[DFT (PBEsol)] Lu₂S₂Te in P3̄m1: volume = 24.3 Å³ per atom